Computed values

monoclinic FeCrZr [C2/m] was studied in r2SCAN, where its volume of the conventional unit cell equals 187.1 Å³ and its number of formula units Z equals 4.

tetragonal InRb4AsCl12 [P4/mmm] was studied in r²SCAN+rVV10, where its volume of the unit cell equals 488.3 Å³, its number of atoms in the cell equals 18 and its volume per atom equals 27.13 Å³.

rhombohedral TbCeSe3 [R3c] was studied in r2SCAN, where its unit cell volume (hexagonal axes) equals 921.9 Å³, its number of atoms in the cell equals 30 and its volume per atom equals 30.73 Å³.

orthorhombic LiGe2N3 [Cmc2_1] was studied in PET-OMat-S (machine-learned potential), where its unit-cell volume equals 273.2 Å³ and its number of formula units Z equals 4.